orthorhombic Tl<sub>2</sub>GaCrF<sub>6</sub> (Pmmn, No. 59) / r2SCAN+U / chromium electric field gradient (V<sub>zz</sub>) -0.76 ×10²¹ V/m² / electric field gradient asymmetry η at the chromium nucleus 0.58 / magnitude of the Cr quadrupole coupling constant 2.74 MHz / highest nuclear quadrupole resonance frequency of chromium 1.45 MHz
rhombohedral AgCrTe<sub>2</sub> (R3m, No. 160), T/K = 300 / r2SCAN+rVV10 / frequency at 50% cumulative lattice thermal conductivity 17 cm-1 / frequency at 90% cumulative lattice thermal conductivity 109 cm-1
hexagonal TiCuSn (P6<sub>3</sub>mc, No. 186), (11-24) slab / r2SCAN+rVV10 / γ<sub>surf</sub> 1.59 J m⁻²
tolovkite (IrSbS) (P213), (111) surface, ending in 3 Sb over S, from the bulk band edges / HSE / surface ionization potential 5.59 eV
Hf2NiCu3In2 (P3m1) / r²SCAN / Fermi-level density of states g(E<sub>F</sub>) in the presence of SOC 0.34 per eV per atom
MgTi (P4/nmm), Zn substituting for Mg, 1 in 18 / r2SCAN+rVV10 / average DOS within approximately ±0.4 eV of the Fermi level 0.608 states/eV per atom
RhCo8S8 (I4/mmm), N substituting for S (5-fold site), 1 in 16 / PBEsol+DMFT / maximum long-time d-shell magnetic moment in the paramagnetic phase 0.186 Bohr magnetons / maximum equal-time d-shell moment 1.506 Bohr magnetons
tetragonal Tl<sub>2</sub>HgSnSe<sub>4</sub> (I-42m, No. 121), holes / r2SCAN with spin–orbit coupling (remark: The undoped crystal's own electrons and holes change the coefficient by 10 μV/K or more up to 10¹⁹ per cm³ at 900 K, and the second set's often at heavier doping and lower temperature too. Those values hang on the gap, and on giving electrons and holes the same relaxation time. r2SCAN usually makes a gap too narrow. HSE06 gives these bands a gap of 0.91 eV) / 300 K Seebeck coefficient when doped to 1e+18 carriers per cubic centimeter 422 μV/K / 300 K Seebeck coefficient when doped to 1e+19 carriers per cubic centimeter 230 μV/K / 300 K Seebeck coefficient when doped to 1e+20 carriers per cubic centimeter 76 μV/K / 300 K Seebeck coefficient when doped to 1e+21 carriers per cubic centimeter 17 μV/K
orthorhombic Rb<sub>2</sub>SnTe<sub>4</sub> (Pnma, No. 62) / r²SCAN / mass density 4.65 g/cm^3 / signed distance to the hull of all other phases (positive above) 11 meV per atom / cohesive energy 2.71 eV/atom
rhombohedral ordered Sn<sub>0.75</sub>Ge<sub>0.25</sub>Te (R3m, No. 160), (10-11) slab / r2SCAN+rVV10 / γ<sub>surf</sub> 0.34 J m⁻²
orthorhombic Ca<sub>3</sub>Ir<sub>8</sub>B<sub>6</sub> (Fmmm, No. 69) / r²SCAN / real dielectric function ε<sub>1</sub>(633 nm) 4.9 / ε″(633 nm) 20
tetragonal ordered K<sub>0.5</sub>Na<sub>1.5</sub>S (P-4m2, No. 115) / GGA-PBEsol / static dielectric constant κ 7.7
trigonal MgNb<sub>3</sub>Mn<sub>3</sub>Be<sub>5</sub> (P3m1, No. 156) / r²SCAN (remark: the magnetic order is undecided) / net magnetization 0.11 μ_B/atom
tetragonal CaMnBi<sub>2</sub> (P4/nmm, No. 129) / r2SCAN with spin–orbit coupling / magnetocrystalline anisotropy K 1.84 MJ/m³ / E<sub>MCA</sub> 1.3 meV per magnetic atom
Mo(110) bonded to Ca-terminated CaZrO<sub>3</sub>(010) / r2SCAN+rVV10 (remark: this method failed a lab check: a work of adhesion's change between two substrates) / separation work 1.38 J m⁻² / work of adhesion (capped at twice the metal surface energy) 1.38 J m⁻² / contact angle (CA) 126 degrees
monoclinic C<sub>8</sub>H<sub>8</sub>B<sub>2</sub>F<sub>4</sub> (P2<sub>1</sub>/c, No. 14) / r2SCAN+rVV10 / E_above_hull 71 meV per atom / cohesive energy 5.17 eV/atom / mass density 1.64 g/cm^3
shandite-type Rh<sub>3</sub>Pb<sub>2</sub>Se<sub>2</sub> / r²SCAN / Drude plasma energy 2.6 eV / rms Fermi velocity √⟨v_F²⟩ 0.35 ×10⁶ m/s / total density of states at E<sub>F</sub> (spin up + spin down) 0.41 per eV per atom / dimensionless electron–phonon coupling (EPC) strength λ 0.48 / electron–phonon transport coupling constant λ<sub>tr</sub> 0.53 / phonon energy at 50% of the integrated transport EPC strength λ<sub>tr</sub> 8.2 meV
hexagonal Sc<sub>3</sub>Pd<sub>2</sub>CuAl<sub>3</sub> (P-62m, No. 189) / r²SCAN / volume 17.1 Å³ per atom
orthorhombic Pb<sub>2</sub>Sn<sub>2</sub>SeS<sub>3</sub> (Cmmm, No. 65), +1% uniaxial strain parallel to [001] / r2SCAN+rVV10+SOC / volume 25.8 Å³ per atom
tetragonal NiCoMnF<sub>6</sub> (P4<sub>2</sub>nm, No. 102) / r2SCAN+U / bulk modulus B<sub>0</sub> 112 GPa
tetragonal Au<sub>5</sub>Ni (P4/mmm, No. 123) / GGA-PBEsol (remark: without LO-TO splitting) / highest optical phonon frequency at Γ 219 cm-1
R-3m PdCoO2(01-12) on P63/mmc LiO(0001) / r2SCAN+rVV10 / shortest film–substrate distance 1.87 Å / interface dipole potential step ΔV 2.06 eV
tetragonal Ag<sub>4</sub>HfSe<sub>4</sub> (I-42m, No. 121) / r2SCAN and r2SCAN+rVV10 / static dielectric constant κ 8.8
Ga2TeS (P3m1) / an independent-particle absorption spectrum (r2SCAN, shifted to HSE06's gap) / calculated absorption onset relative to the band gap 1.09 eV / birefringence (λ = 589 nm) 0.114 / n at 589 nm 3.08
orthorhombic NaCuZrTeSe<sub>2</sub> (Cmcm, No. 63) / r²SCAN / DOS at E<sub>F</sub> 0.049 per eV per atom
orthorhombic MgSiN2 (Pna21), holes / r2SCAN with spin–orbit coupling / 600 K Seebeck coefficient when doped to 1e+18 carriers per cubic centimeter 740 μV/K / 600 K Seebeck coefficient when doped to 1e+19 carriers per cubic centimeter 542 μV/K / 600 K Seebeck coefficient when doped to 1e+20 carriers per cubic centimeter 345 μV/K / 600 K Seebeck coefficient when doped to 1e+21 carriers per cubic centimeter 162 μV/K
Ca3YFe4Sn12 (Pm-3n), double counting: fixed, bands: pbesol, kelvin: 600 / PBEsol+DMFT at 600 K with a fixed double counting / magnetic-ion character at the poorer band edge in DMFT, set to 0 if gapless or if a wide band determines the gap 0.00 %
hexagonal LaMg<sub>2</sub>Cu<sub>9</sub> (P6<sub>3</sub>/mmc, No. 194) / r²SCAN / bandwidth of hyperbolic dispersion 0.00 eV / average interband contribution to Im(ε) in the 800–2500 nm range 59
orthorhombic LiCuAg<sub>2</sub>Cl<sub>4</sub> (Fmm2, No. 42) / GFN1-xTB (tight binding) / volume 22.9 Å³ per atom
tetragonal Ru<sub>2</sub>Ir<sub>3</sub>Zn (P4/mmm, No. 123) / r²SCAN / ratio of absorption cross-section to particle volume for a small sphere suspended in water at wavelengths of 400 to 700 nm 8.0 μm²/μm³ / ratio of absorption cross-section to particle volume for a small sphere suspended in water at wavelengths of 700 to 1350 nm 2.4 μm²/μm³
monoclinic Ba<sub>2</sub>CaAl<sub>2</sub>As<sub>4</sub> (C2/m, No. 12), T/K = 600 / r2SCAN+rVV10 / median mean free path of heat carriers 11 nm / median group velocity v<sub>g</sub> of the heat carriers 2.1 km/s / κ-weighted median phonon relaxation time 5.3 ps
SrNi2Sn (P63/mmc) / r²SCAN / absorptive part of the interband relative permittivity at 0.5 eV 3.3 / absorptive part of the interband relative permittivity at 0.75 eV 3.8 / absorptive part of the interband relative permittivity at 1 eV 6.1 / absorptive part of the interband relative permittivity at 1.25 eV 16 / absorptive part of the interband relative permittivity at 1.5 eV 12 / absorptive part of the interband relative permittivity at 2 eV 10